{"compound": "tetragonal Pt2TiO6", "space_group": "P42/mnm", "system": "temperature: 300, mass of: Ti, mass: 195.1", "method": "Boltzmann equation in r2SCAN+U, with Ti's mass set to 195.1", "share of the lattice thermal conductivity that is tunnelling between modes at 300 K by the Boltzmann equation in r2SCAN+U, with one element's mass changed [%]": 1.46, "share of the heat-carrying phonons' scattering that is by four-phonon collisions at 300 K by the Boltzmann equation in r2SCAN+U, with one element's mass changed [%]": 4.9, "free path beyond which half of the heat is carried at 300 K by the Boltzmann equation in r2SCAN+U, with one element's mass changed [nm]": 81.0, "lattice thermal conductivity along a at 300 K by the Boltzmann equation in r2SCAN+U, with one element's mass changed [W/(m K)]": 22.33, "lattice thermal conductivity along b at 300 K by the Boltzmann equation in r2SCAN+U, with one element's mass changed [W/(m K)]": 22.33, "lattice thermal conductivity along c at 300 K by the Boltzmann equation in r2SCAN+U, with one element's mass changed [W/(m K)]": 24.69}